Computed values

Ca1 Co2 Pb9 in P6/mmm was studied in DFT-PBE (remark: another spin order may be lower), where its net moment equals 1.84 μB/formula unit.
Within r2SCAN+rVV10, As4 Co3 Sn3 in P2$_1$/c (remark: the magnetic order is undecided) is found to have a total spin moment of 0.16 μB/formula unit.